Simulation summary

r2SCAN gives Zn2CaRb2Si2H10 [P-1] an electronic permittivity by r2SCAN of 3.40.
r2SCAN gives InPd5Y12 [Immm] a reflectance (450 nm) of 51 %, a reflectance (550 nm) of 56 %, a reflectance (633 nm) of 56 % and a reflectance (650 nm) of 57 %.
r2SCAN+rVV10 gives nickel chromate (NiCrO4) [Cmcm] a shear modulus of 59 GPa and a Young's modulus of 145 GPa.
r2SCAN gives GaBeCuSe3(107) surface [I-42d] (remark: may be polar) a surface energy of 0.55 J/m².
r2SCAN + spin-orbit coupling predicts that ordered Hg0.5Cd0.5Te [P-4m2] (remark: The undoped crystal's own electrons and holes change the coefficient by 10 μV/K or more up to 10¹⁸ per cm³ at 300 K, up to 10¹⁹ at 600 K and up to 10¹⁹ at 900 K, and the second set's often at heavier doping and lower temperature too. Those values, of which some even have their sign reversed, hang on the gap, and on giving electrons and holes the same relaxation time. r2SCAN usually makes a gap too narrow. HSE06 gives these bands a gap of 0.45 eV) has a undoped conductivity over relaxation time (a, 300 K) of 0.16 ×10¹⁸ per Ω m s, a undoped conductivity over relaxation time (a, 600 K) of 0.67 ×10¹⁸ per Ω m s, a undoped conductivity over relaxation time (a, 900 K) of 1.4 ×10¹⁸ per Ω m s, a undoped conductivity over relaxation time (c, 300 K) of 0.15 ×10¹⁸ per Ω m s, a undoped conductivity over relaxation time (c, 600 K) of 0.65 ×10¹⁸ per Ω m s and a undoped conductivity over relaxation time (c, 900 K) of 1.4 ×10¹⁸ per Ω m s.
r2SCAN predicts that amorphous Co56Zr17B15Fe12 (remark: a learned potential made the glass) has a density of 7.84 g/cm³.
r2SCAN gives MgBeSi2P4 [I-4] an electronic permittivity of 8.33, an ionic permittivity of 1.87, a refractive index of 2.89, a birefringence of 0.049, a reflectance below the gap of 0.236 and an electronic polarisability of 25.4 Å³ per formula unit.
rev-vdW-DF2 gives W2SnS8 [P-3m1] a calculated band gap of 0.00 eV.
r2SCAN predicts that FeMgP [Pnma] has a field gradient Vzz (Mg) of -0.93 ×10²¹ V/m², a field gradient's asymmetry (Mg) of 0.37, a quadrupole coupling size (Mg) of 4.47 MHz, a highest NQR line (Mg) of 1.31 MHz, a field gradient Vzz (Fe) of -1.59 ×10²¹ V/m² and a field gradient's asymmetry (Fe) of 0.33.
r2SCAN predicts that yttrium oxysulfate (Y2O2(SO4)) [C2/c] (at 300 K) has a median free path (heat carriers) of 11 nm, a median speed (heat carriers) of 2.8 km/s and a median lifetime (heat carriers) of 3.9 ps.
r2SCAN+U shifted to the HSE06 gap predicts that Lu2V2O7 [P1] has an onset of direct absorption at 10 per μm of 1.84 eV and an efficiency of an ideal solar cell 0.5 μm thick by direct absorption of 23.1 %.
r2SCAN gives ZrWN2 [C2/m] a bulk modulus of 300 GPa.